{"compound": "C18H10O4", "space_group": "P-1", "method": "r2SCAN+rVV10", "C 2p electron count per atom (filled states)": 2.7, "centre of gravity of the occupied C 2p states with respect to the top of the valence band [eV]": -5.62, "H 1s electron count per atom (filled states)": 0.7, "centre of gravity of the occupied H 1s states with respect to the top of the valence band [eV]": -6.46, "O 2p electron count per atom (filled states)": 4.4, "centre of gravity of the occupied O 2p states with respect to the top of the valence band [eV]": -4.96}
{"compound": "Sc3TiGa12", "space_group": "P4/mmm", "method": "r2SCAN meta-GGA", "Ga 4p electron count per atom (filled states)": 2.1, "mean energy of the filled gallium 4p states measured from the Fermi level [eV]": -4.08}